Formula; Space group; Functional; Remark; Result
Heusler MnCo₂Sn; -; DFT (PBEsol); -; conventional cell volume (16 atoms) 205.4 Å³
Cr10 W1; C2/m; r2SCAN meta-GGA; -; conventional cell volume (22 atoms) 259.5 Å³
Ta3InB2; P63/mmc; r2SCAN meta-GGA; -; "conventional cell volume 179.5 Å³; number of atoms in the cell 12; volume per atom 14.96 Å³"
Al31 As1 Ge16 Te16; P2; r2SCAN meta-GGA; -; conventional cell volume (64 atoms) 1718 Å³
Li2Ba2ZrSeS4; C2/m; DFT (PBEsol); -; "conventional cell volume 469.9 Å³; number of formula units Z 2"
Be1 Li1 P1; P6₃mc; r²SCAN+rVV10; -; "conventional cell volume 71.88 Å³; number of atoms in the cell 6"
C1 Te1 Zn3; P3m1; MACE-MPA-0 (machine-learned potential); -; "conventional cell volume 87.51 Å³; number of formula units Z 1"
F3 In2; C2/m; r2SCAN meta-GGA; -; "conventional cell volume 359.8 Å³; number of atoms in the cell 20"
Y2ScInN4; P4mm; DFT (PBEsol); -; "conventional cell volume (8 atoms) 105.5 Å³; volume per atom 13.19 Å³"
MgTiCu4In2; P4/mmm; r2SCAN meta-GGA; -; "conventional cell volume 122.1 Å³; number of atoms in the cell 8"
Ag1 Pt1; P6̄m2; WC; -; conventional cell volume (2 atoms) 31.57 Å³
Pd2 Ti1; I4/mmm; r2SCAN meta-GGA; -; "conventional cell volume 91.38 Å³; number of atoms in the cell 6"
Cl8 Cs1 H2 Mo1; P1̄; r²SCAN+U+rVV10; -; "conventional cell volume 294.2 Å³; number of atoms in the cell 12"
Co2 Gd1 Ge2; I4/mmm; SOGGA; not the ground state; "conventional cell volume 152.9 Å³; number of atoms in the cell 10"
Cl2 Nb1 P2 Sc1; Pm; vdW-DF-C09; -; conventional cell volume (6 atoms) 109.5 Å³
zirconium titanate; Pmmm; DFT (PBE); -; "conventional cell volume (12 atoms) 143.3 Å³; volume per atom 11.94 Å³"
S5 Sb4 Se1; Cm; PBEsol+D3; -; "conventional cell volume 471.3 Å³; number of formula units Z 2; volume per atom 23.56 Å³"
Ba2 Ge5 O18 Si3; P6̄; r2SCAN meta-GGA; -; "conventional cell volume (28 atoms) 378.6 Å³; volume per atom 13.52 Å³"
Ba2Y3Si2O9(BO3); P21/m; r2SCAN meta-GGA; -; "conventional cell volume 541.2 Å³; number of atoms in the cell 40"
PbSn3O4; P4mm; PBE+D3(BJ); -; "conventional cell volume 145.6 Å³; number of formula units Z 1"
Al2 In2 N3 Sb1; Cm; PET-MAD-S 1.6 (machine-learned potential); -; conventional cell volume (16 atoms) 268.2 Å³
B3 Nb1 V2; P3̄m1; MACE-MPA-0 (machine-learned potential); -; "conventional cell volume 64.28 Å³; number of formula units Z 1"
Cu7 Mo1 O28 Sr16; P1; r²SCAN+U; -; "conventional cell volume 745.7 Å³; number of atoms in the cell 52"
In10GaSn; C2; PET-OMAD-S (machine-learned potential); -; "conventional cell volume (Z = 2) 604.3 Å³; volume per atom 25.18 Å³"
Al1 B3 N4; Imm2; optB88-vdW; -; conventional cell volume (Z = 2) 163.4 Å³
As2 Mg2 Sr1; P3̄m1; PET-OMAD-S (machine-learned potential); -; "conventional cell volume 122.8 Å³; number of formula units Z 1"
Ca5Bi3O12; P-62m; r2SCAN meta-GGA; -; conventional cell volume (20 atoms) 276.6 Å³
In3N2As; I-4m2; HSE06 hybrid DFT; -; conventional cell volume (12 atoms) 228.9 Å³
magnesium tungstate; P1̄; r²SCANh; -; "conventional cell volume 151.7 Å³; number of formula units Z 2"
InGaS2; P-3m1; PET-OMAD-S+D3(BJ) (machine-learned potential); -; "conventional cell volume 179.3 Å³; number of atoms in the cell 8; volume per atom 22.42 Å³"
Mg5Pd2Pt4Hg; P4/mmm; r2SCAN meta-GGA; -; "conventional cell volume 189.4 Å³; number of atoms in the cell 12; volume per atom 15.78 Å³"
Ag2 H1; P3̄m1; DFT (PBEsol); -; "conventional cell volume 36.10 Å³; number of formula units Z 1"